First-principles data

| Crystal | Space group | Theory | Remark | Electronic EO coefficient r33^el [pm/V] | Electronic EO coefficient r21^el [pm/V] | Electronic EO coefficient r62^el [pm/V] | Electronic EO coefficient r11^el [pm/V] | Electronic EO coefficient r51^el [pm/V] | Electronic EO coefficient r42^el [pm/V] |
|---|---|---|---|---|---|---|---|---|---|
| GaAl2Sb3 | Cc | r²SCAN and r²SCAN+rVV10 | signs depend on the cell's orientation | -3.89 | -2.68 | -2.68 | 2.68 | 1.90 | 1.90 |